First-principles data

SrAl$_{2}$O$_{4}$ (P2$_{1}$, #4) was studied in a photodiode's simulation (drift-diffusion, with HSE06's gap and AMSET on r²SCAN's bands), where its photodiode 3 dB bandwidth equals 0.07 GHz, its bandwidth-efficiency product equals 0.03 GHz, its saturation photocurrent density equals 19.7 A/cm² and its QE at 193 nm equals 47 %.

Within a photodiode's simulation (drift-diffusion, with G0W0's gap and AMSET on r²SCAN's bands), ordered Cd$_{0.2}$Zn$_{0.8}$Se (I$\bar{4}$m2, #119) (wavelength: 580, thickness: 500, diameter: 5, bias: 0, gap: G0W0, bands: semilocal) (remark: for evenly absorbed light, since the calculation absorbs none) is found to have a photodiode 3 dB bandwidth of 13.04 GHz and a saturation photocurrent density of 3033.3 A/cm².